First-principles data

crystal & space group & system & theory & remark & result \\
\hline
magnesium iron iodide (Mg2FeI6) & C2/m, #12 & - & r²SCAN+U+rVV10 & - & Fe-site μ_spin magnitude (incl. SOC) 3.66 μ_B \\
BaZnO2(01-12)/BaSnO3(100), coincidence cell 2 & - & - & r²SCAN+rVV10 & - & work of separation W_sep 1.94 J/m2; shortest film–substrate distance 2.00 Å; potential step due to the interface dipole -0.702 eV \\
Fe2O5P & C2/c, #15 & - & GW (G0W0 from HSE06) & - & QP renormalization factor Z_VBM 0.64; renormalisation factor Z at the conduction-band minimum 0.63 \\
intermetallic Pt5Al3 & Pbam, #55 & 300 K & r2SCAN & metallic, and in good metals electrons carry most of the heat; the lattice part leaves out scattering by electrons, so may be too high & κL 2.0 W/m-K; κL (isotopically pure) 2.0 W/m-K; κL at 100 nm grain size 1.6 W/m-K; phononic thermal diffusivity 0.75 mm²/s; volumetric heat capacity at constant volume 2.66 MJ/(m³ K); anharmonic linewidth/frequency (heat-capacity-weighted, %) 3.7 \\
scandium zirconium tantalum carbide (ScZr2TaC4) & P2/m, #10 & - & r2SCAN & - & average volume of scandium atoms by Bader partitioning 8.9 Å3; average volume of zirconium atoms by Bader partitioning 11.3 Å3; average volume of tantalum atoms by Bader partitioning 11.4 Å3; average volume of carbon atoms by Bader partitioning 14.0 Å3 \\
strontium magnesium arsenide (Sr2Mg2As3) & C2/m, #12 & - & HSE06 + spin-orbit coupling & - & undoped Seebeck coefficient at 600 K in the density-of-states scattering model 66 μV/K; undoped Seebeck coefficient at 900 K in the density-of-states scattering model 82 μV/K \\
Cu2ZnSiSe3S & Cm & electrons & r²SCAN + spin-orbit coupling & - & maximum power factor divided by relaxation time at 300 K with a Seebeck coefficient magnitude of at least 100 μV/K 1.6 ×10¹⁰ W/(m K² s); maximum power factor divided by relaxation time at 600 K with a Seebeck coefficient magnitude of at least 100 μV/K 5.4 ×10¹⁰ W/(m K² s) \\
intermetallic Mg7Pt2Au2 & Imm2, #44 & - & r2SCAN & - & CIE 1976 lightness 86; colour parameter a* 3; CIELAB yellow-blue coordinate b* 1; colour coordinate C* (CIELAB) 3 \\
Ti4ZnCoN2 & Amm2 & +2.4% biaxial strain in the (010) plane, other dimensions held & PET-OMat-S (machine-learned potential) & without LO-TO splitting & highest Γ-point phonon frequency 583 cm-1 \\
SrB2F8 & P-3m1, #164 & conduction-band electrons & r²SCAN + spin-orbit coupling & - & maximum S²σ/τ at 300 K 3.5 ×10¹⁰ W/(m K² s); maximum S²σ/τ at 600 K 9.8 ×10¹⁰ W/(m K² s); maximum S²σ/τ at 900 K 17 ×10¹⁰ W/(m K² s) \\
Si2CN4(100)/SnTe(100) & - & - & r²SCAN+rVV10 & - & work of separation W_sep 0.71 J/m2; shortest film–substrate distance 2.14 Å; potential step due to the interface dipole 1.11 eV \\
intermetallic Co5Al & P4/mmm, #123 & at the lattice parameters of Pt5Al & PBEsol+DMFT & - & maximum dynamically screened moment of a d shell in the paramagnetic state 1.750 μ_B; maximum short-time (τ = 0) d-shell moment 1.933 μ_B \\
Mg2Pt3O8 & C2/m & - & r2SCAN & - & εs 9.0 \\
CuH2C10O4F12 & P-1, #2 & - & HSE06 & - & calculated minimum direct band gap 3.78 eV \\
strontium lead telluride (Sr5PbTe6) & C2/m, #12 & - & r²SCAN+rVV10 & - & electron mass 8° off the [10−1] direction 0.39 mₑ; electron effective mass perpendicular to that direction 0.38 mₑ \\
intermetallic Ti4RhIr & P4/mmm, #123 & - & r2SCAN & - & N(EF) including spin-orbit coupling 0.38 per eV per atom; atomisation energy per atom including spin-orbit effects 5.76 eV atom⁻¹ \\